Simulation summary

Within r2SCAN, hcp Co (P63/mmc, #194) is found to have a ∂P_a/∂T at constant strain at 300 K of 9.6 MPa/K, a compressive thermal stress along b per unit temperature rise in a fixed cell at 300 K of 9.6 MPa/K and a thermal pressure coefficient along the c axis at 300 K of 11.4 MPa/K.